First-principles data

When neptunium sesquisulfide (space group No. 62) is calculated with r²SCAN, the magnitude of the spin contribution to the neptunium magnetic moment in the presence of SOC is 3.52 Bohr magnetons and the total m_s (with SOC) is 7.73 μB per formula unit.

We ran r²SCAN on Sc2MgSiC (space group P4/mmm) and found that its absorptive part ε_2 of the interband dielectric function averaged from 800 to 2500 nm is 15.

We ran HSE on CeYS2F2 (space group No. 99) and found that its calculated energy band gap is 1.81 eV.

When Y4SnSeS2 (space group No. 10) is calculated with r²SCAN, the Y 4d PDOS per atom integrated over occupied states is 2.1, the Sn 5s PDOS per atom integrated over occupied states is 1.3, the occupied Sn 5s band center relative to the Fermi level is -7.58 eV, the Sn 5p PDOS per atom integrated over occupied states is 3.2, the occupied Sn 5p band center relative to the Fermi level is -1.86 eV and the Se 4p PDOS per atom integrated over occupied states is 4.6.

We ran r2SCAN + SOC on AlTaS4 (space group No. 10) (remark: The undoped crystal's own electrons and holes change the coefficient by 10 μV/K or more up to 10¹⁸ per cm³ at 300 K, up to 10²⁰ at 600 K and up to 10²⁰ at 900 K, and the second set's often at heavier doping and lower temperature too. Those values, of which some even have their sign reversed, hang on the gap, and on giving electrons and holes the same relaxation time. r2SCAN usually makes a gap too narrow. HSE06 gives these bands a gap of 0.55 eV) and found that its intrinsic electrical conductivity divided by the relaxation time at 300 K is 0.071 ×10¹⁸ per Ω m s, its intrinsic electrical conductivity divided by the relaxation time at 600 K is 1.4 ×10¹⁸ per Ω m s and its intrinsic electrical conductivity divided by the relaxation time at 900 K is 4.9 ×10¹⁸ per Ω m s.

We ran HSE on La3MnAlS7 (space group P63) (no spin) and found that its calculated energy band gap is 0.00 eV.

We ran r2SCAN+rVV10 on GdZrSb (space group No. 139) and found that its zz component of the Gd electric-field-gradient tensor in its principal axis system is -7.35 ×10²¹ V/m², its EFG asymmetry (Gd) is 0.00, its abs(C_Q) for Gd is 226 MHz, its highest ν_NQR(Gd) is 113 MHz, its zz component of the Zr electric-field-gradient tensor in its principal axis system is 0.13 ×10²¹ V/m² and its EFG asymmetry (Zr) is 0.80.

When NaUBr6 (space group No. 15) is calculated with r2SCAN+rVV10, the max. atomic-sphere spin moment m_s is 1.20 Bohr magnetons.

When Sr2Pd5Ag12 (space group R-3m) is calculated with r²SCAN, the ħω_p (intraband, unscreened) is 4.52 eV, the lowest principal unscreened plasma frequency is 4.14 eV, the lowest volume plasmon energy E_p is 6.82 eV, the −ε_1/ε_2 at 633 nm is 0.68, the total solar absorptance of an opaque surface is 34 % and the luminous transmittance T_lum for a 10 nm thin film is 39 %.

When HfMoSb4 (space group No. 8) is calculated with r²SCAN, the avg. Bader charge (Hf) is 1.45 e, the avg. Bader charge (Mo) is 0.37 e and the avg. Bader charge (Sb) is -0.46 e.

We ran r²SCAN on Nb8Sn (space group No. 139) and found that its N(E_F) with SOC is 1.11 per eV per atom.

We ran r²SCAN on Y8Pd2Cu (space group No. 12) and found that its formation energy is -0.33 eV per atom.

We ran r²SCAN on CaUSbO2 (space group No. 107) and found that its U 6d PDOS per atom integrated over occupied states is 1.8, its occupied U 6d band center relative to the Fermi level is -4.98 eV, its U 5f PDOS per atom integrated over occupied states is 2.8, its occupied U 5f band center relative to the Fermi level is -1.66 eV, its Sb 5s PDOS per atom integrated over occupied states is 1.7 and its occupied Sb 5s band center relative to the Fermi level is -8.89 eV.

We ran r²SCAN on YbHCl (space group P4/nmm) and found that its electron effective mass m* is 0.59 m₀.

When Tl3NpSb2Te6 (space group C2/m) is calculated with r2SCAN+rVV10, the E_above_hull is 10 meV atom⁻¹, the atomisation energy per atom is 3.21 eV per atom, the mass density is 7.50 g/cm^3 and the energy of formation including the spin-orbit interaction is -0.439 eV per atom.

We ran r2SCAN+rVV10 with HSE06 band edges on P3221 SiO2(01-11) on Pnma Sr3SiO(010) and found that its VBO (film − the substrate) is -5.72 eV and its CBO (film − the substrate) is 1.46 eV.

When Co3TeO8 (space group No. 166) is calculated with r2SCAN+U+rVV10, the magnitude of the spin contribution to the cobalt magnetic moment in the presence of SOC is 0.18 Bohr magnetons and the total m_s (with SOC) is 1.00 μB per formula unit.

When BaV6O11 (space group No. 63) is calculated with r2SCAN+U, the net magnetic moment μ is 0.56 μB per atom.

When Fe13Ge2 (023) (space group No. 2) is calculated with r²SCAN, the vacuum work function is 4.70 eV.

We ran HSE on interstitial Cl in B-Ta2O5 (space group C2/c) and found that its (+/-) charge transition level above the VBM is 2.77 eV and its (+/-) charge transition level below the CBM is 1.93 eV.

When TaV3Si2C2 (space group No. 156) is calculated with HSE (remark: without LO-TO splitting), the highest Γ-point phonon frequency is 692 cm^-1.

When SrMg3TiN4 (space group No. 8) (T = 600 K) is calculated with r²SCAN, the frequency below which phonons contribute 50% of κ_L is 97 cm^-1 and the frequency below which phonons contribute 90% of κ_L is 356 cm^-1.

We ran r2SCAN+U on Cu3TiBr2F6 (space group No. 12) and found that its d_NN(Ti–F) is 1.84 angstrom, its d_NN(Cu–F) is 1.94 angstrom and its d_NN(Cu–Br) is 2.28 angstrom.

When Se2S (space group No. 5) is calculated with HSE06+D3 (remark: doubtful: it relaxed to a cell whose proportions differ from the given one's by over 8%), the V/N is 29.3 Å³ per atom.

When a neutral Si vacancy (next to 1 Ge, 4 Si, 3 Ta and 2 Ti) in Ti2Ta2Ge3Si5 (space group C2) (24-atom cell, from the pure elements) is calculated with r2SCAN+SOC (remark: doubtful: it includes the strain energy of another functional's geometry), the ΔE_f is 1.89 eV.

When Rb2C6O4Br2·2H2O (space group P21/c) is calculated with r2SCAN + SOC (remark: The undoped crystal's own electrons and holes change the coefficient by 10 μV/K or more up to 10¹⁸ per cm³ at 900 K, and the second set's often at heavier doping and lower temperature too. Those values hang on the gap, and on giving electrons and holes the same relaxation time. r2SCAN usually makes a gap too narrow. HSE06 gives these bands a gap of 2.29 eV), the conductivity-to-relaxation-time ratio (undoped, most conductive direction, 900 K) is 0.0013 ×10¹⁸ per Ω m s and the intrinsic conductivity per relaxation time σ/τ at 900 K along the second most conductive axis is 0.00070 ×10¹⁸ per Ω m s.

When PdAuCuSn2 (space group No. 156) is calculated with PET-OMat-S (machine-learned potential), the G_H is 17.48 GPa, the VRH Young's modulus is 49.19 GPa, the c11 is 115.9 GPa, the c12 is 92.16 GPa, the c13 is 51.60 GPa and the c33 is 170.5 GPa.

When Tl3ErSc2Se6 (space group No. 12) is calculated with HSE (remark: 4f levels left out), the calculated energy band gap is 1.22 eV.

When Al2Sn(BO3)2F2 (space group I41/amd) is calculated with r²SCAN, the E_above_hull is 0.0 meV atom⁻¹, the atomisation energy per atom is 6.09 eV per atom, the mass density is 3.01 g/cm^3 and the energy of formation including the spin-orbit interaction is -2.887 eV per atom.

We ran r2SCAN+U on Ni(SO4)2 (space group No. 146) and found that its avg. Bader charge (Ni) is 1.53 e, its avg. Bader charge (S) is 4.11 e and its avg. Bader charge (O) is -1.22 e.

We ran N12-SX on PbSnTe2 (space group No. 123) ((001) biaxial strain, ε = -1.5%) and found that its calculated minimum direct band gap is 0.287 eV.

We ran r²SCAN on ThCr2Si2-type BaRu2As2 and found that its plasma energy ħω_p is 2.97 eV, its square root of the mean-square Fermi velocity is 4.62 ×10⁵ m/s, its ρ·λ is 27.0 ×10⁻¹⁶ Ω m², its ω_p,min is 2.30 eV, its highest plasma frequency ω_p in any direction is 3.25 eV and its ρ_0λ along the best axis is 23.5 ×10⁻¹⁶ Ω m².